crystal; space group; functional; result
NaTl2PuF6; C2/m; DFT-r2SCAN; "electron density of states mass 0.36 m_e; effective density of conduction states at 300 K 5.4e+18 per cm³; distance to the next conduction band of its spin 0.50 eV; distance to the conduction bottom of the other spin 0.10 eV; hole mass 23 m_e; hole density of states mass 7.6 m_e"
CaHgGa2Cl8; R-3; r²SCAN+rVV10; "electron density of states mass 5.6 m_e; effective density of conduction states at 300 K 3.3e+20 per cm³; distance to the next conduction band 0.03 eV; hole mass 8.3 m_e; hole density of states mass 15 m_e; effective density of valence states at 300 K 1.5e+21 per cm³"
BaGe2F6; C2/c; DFT-r2SCAN; "electron density of states mass 6.5 m_e; effective density of conduction states at 300 K 4.2e+20 per cm³; distance to the next conduction band 0.00 eV; hole mass 2.4 m_e; hole density of states mass 2.9 m_e; effective density of valence states at 300 K 1.3e+20 per cm³"
Tl5PaS5; C2/m; r²SCAN+rVV10; "electron density of states mass 2.3 m_e; effective density of conduction states at 300 K 9e+19 per cm³; distance to the next conduction band 0.23 eV; hole mass 1.3 m_e; hole density of states mass 3.9 m_e; effective density of valence states at 300 K 1.9e+20 per cm³"
RbBaSiO3(OH); P2_1; DFT-r2SCAN; "electron density of states mass 0.48 m_e; effective density of conduction states at 300 K 8.3e+18 per cm³; distance to the next conduction band 0.97 eV; hole mass 4.2 m_e; hole density of states mass 4.2 m_e; effective density of valence states at 300 K 2.2e+20 per cm³"
CH3CoNa3O7P2; P21/m; r²SCAN+rVV10; "electron density of states mass 22 m_e; effective density of conduction states at 300 K 2.7e+21 per cm³; distance to the next conduction band of its spin 0.83 eV; hole mass 26 m_e; hole density of states mass 19 m_e; effective density of valence states at 300 K 2e+21 per cm³"
Sr12Ti8O27; P-1; r²SCAN+U; "electron density of states mass 3.3 m_e; effective density of conduction states at 300 K 1.5e+20 per cm³; distance to the next conduction band of its spin 0.07 eV; hole mass 1.1 m_e; hole density of states mass 3.4 m_e; effective density of valence states at 300 K 1.6e+20 per cm³"
Li5NpSe5; C2/m; DFT-r2SCAN; "electron density of states mass 3.5 m_e; effective density of conduction states at 300 K 1.6e+20 per cm³; distance to the next conduction band of its spin 0.11 eV; hole mass 4.7 m_e; hole density of states mass 4.4 m_e; effective density of valence states at 300 K 2.3e+20 per cm³"
Ca2Mg2As3; C2/m; DFT-r2SCAN; "electron density of states mass 0.80 m_e; effective density of conduction states at 300 K 1.8e+19 per cm³; distance to the next conduction band 0.75 eV; hole mass 0.52 m_e; hole density of states mass 0.94 m_e; effective density of valence states at 300 K 2.3e+19 per cm³"
BaEu2(PO4)2; R-3m; DFT-r2SCAN; "electron density of states mass 2.2 m_e; effective density of conduction states at 300 K 8.3e+19 per cm³; distance to the next conduction band of its spin 0.00 eV; distance to the conduction bottom of the other spin 0.81 eV; hole density of states mass 30 m_e; effective density of valence states at 300 K 4.2e+21 per cm³"
NdAl3(BO3)4; C2/c; DFT-r2SCAN; "electron density of states mass 3.0 m_e; effective density of conduction states at 300 K 1.3e+20 per cm³; distance to the next conduction band 0.43 eV; hole mass 5.0 m_e; hole density of states mass 5.9 m_e; effective density of valence states at 300 K 3.6e+20 per cm³"
Li2NiGe3O8; P4332; r²SCAN+U; "electron density of states mass 0.26 m_e; effective density of conduction states at 300 K 3.4e+18 per cm³; distance to the next conduction band of its spin 0.63 eV; distance to the conduction bottom of the other spin 0.07 eV; hole mass 35 m_e; hole density of states mass 20 m_e"
LaCdSbO; P4/nmm; DFT-r2SCAN; "electron density of states mass 2.8 m_e; effective density of conduction states at 300 K 1.2e+20 per cm³; distance to the next conduction band 0.00 eV; hole mass 0.36 m_e; hole density of states mass 1.6 m_e; effective density of valence states at 300 K 4.9e+19 per cm³"
Ca4Bi2O; I4/mmm; r²SCAN+rVV10; "electron density of states mass 0.32 m_e; effective density of conduction states at 300 K 4.6e+18 per cm³; distance to the next conduction band 0.38 eV; hole mass 0.36 m_e; hole density of states mass 0.68 m_e; effective density of valence states at 300 K 1.4e+19 per cm³"
Ag2MoI4O14; C2/c; DFT-r2SCAN; "electron density of states mass 6.8 m_e; effective density of conduction states at 300 K 4.4e+20 per cm³; distance to the next conduction band 0.00 eV; hole mass 5.2 m_e; hole density of states mass 4.1 m_e; effective density of valence states at 300 K 2.1e+20 per cm³"
NpNF; Pmmn; DFT-r2SCAN; "electron density of states mass 14 m_e; effective density of conduction states at 300 K 1.3e+21 per cm³; distance to the next conduction band of its spin 0.00 eV; distance to the conduction bottom of the other spin 0.86 eV; hole mass 1.3 m_e; hole density of states mass 1.5 m_e"
C26H36Br2N4O6; P-1; r²SCAN+rVV10; "electron density of states mass 3.3 m_e; effective density of conduction states at 300 K 1.5e+20 per cm³; distance to the next conduction band 0.28 eV; hole mass 26 m_e; hole density of states mass 13 m_e; effective density of valence states at 300 K 1.1e+21 per cm³"
AgInAl4Te8; C2; r²SCAN+rVV10; "electron density of states mass 0.34 m_e; effective density of conduction states at 300 K 5e+18 per cm³; distance to the next conduction band 1.04 eV; hole mass 0.91 m_e; hole density of states mass 1.3 m_e; effective density of valence states at 300 K 3.6e+19 per cm³"
elpasolite Rb2KScF6; -; DFT-r2SCAN; "electron density of states mass 0.53 m_e; effective density of conduction states at 300 K 9.7e+18 per cm³; distance to the next conduction band 0.48 eV; hole mass 9.2 m_e; hole density of states mass 24 m_e; effective density of valence states at 300 K 3e+21 per cm³"
ordered K0.5Li1.5NpS3; C2/m; DFT-r2SCAN; "electron density of states mass 14 m_e; effective density of conduction states at 300 K 1.4e+21 per cm³; distance to the next conduction band of its spin 0.00 eV; hole mass 2.1 m_e; hole density of states mass 2.8 m_e; effective density of valence states at 300 K 1.2e+20 per cm³"
ZrSnO4; I-4m2; DFT-r2SCAN; "electron density of states mass 0.50 m_e; effective density of conduction states at 300 K 8.8e+18 per cm³; distance to the next conduction band 0.88 eV; hole mass 4.5 m_e; hole density of states mass 5.3 m_e; effective density of valence states at 300 K 3.1e+20 per cm³"
Sr2BeO3; Cmce; DFT-r2SCAN; "electron density of states mass 0.72 m_e; effective density of conduction states at 300 K 1.5e+19 per cm³; distance to the next conduction band 0.19 eV; hole mass 2.2 m_e; hole density of states mass 2.7 m_e; effective density of valence states at 300 K 1.1e+20 per cm³"
C14H12CaN2O10; P-1; r²SCAN+rVV10; "electron density of states mass 9.7 m_e; effective density of conduction states at 300 K 7.6e+20 per cm³; distance to the next conduction band 0.03 eV; hole mass 19 m_e; hole density of states mass 9.3 m_e; effective density of valence states at 300 K 7.1e+20 per cm³"
cotunnite-type barium bromide chloride; -; r²SCAN+rVV10; "electron density of states mass 0.87 m_e; effective density of conduction states at 300 K 2e+19 per cm³; distance to the next conduction band 0.31 eV; hole mass 2.6 m_e; hole density of states mass 10 m_e; effective density of valence states at 300 K 8.2e+20 per cm³"